Simulation summary

crystal & method & electron barrier from the first layer into the second [eV] & hole barrier from the first layer into the second [eV] & computed first layer's gap [eV] & computed second layer's gap [eV] \\
\hline
InAs/In₀.₁₈₇₅Al₀.₃₁₂₅Ga₀.₅As interface on a (001) InP substrate & HSE06 + SOC & 0.618 & 0.208 & 0.319 & 1.145 \\
InₓGa₁₋ₓAs (x = 0.8125)/Al₀.₆₂₅Ga₀.₃₇₅As₀.₆₈₇₅Sb₀.₃₁₂₅ interface on a (001) In₀.₃₇₅Ga₀.₆₂₅As substrate & HSE06 + SOC & 1.06 & 0.103 & 0.438 & 1.61 \\